Calculated properties

1. TiMn3Ag3S8 (R-3m): HSE computed gap of one spin 1.87 eV
2. NiCu2Ge (I4/mmm): r²SCAN unscreened plasma energy of free electrons 7.08 eV, least unscreened plasma energy over polarisations 5.72 eV, lowest plasmon 17.68 eV, plasmonic quality −ε1/ε2 at 633 nm 0.70, sunlight absorbed by an opaque piece 31 %, daylight through a 10 nm film 29 %